First-principles data

compound & space group & method & calculated VBM–CBM gap [eV] \\
\hline
ordered Ge₀.₂₅Si₀.₇₅ & P3m1 & PBEsol0 & 1.53 \\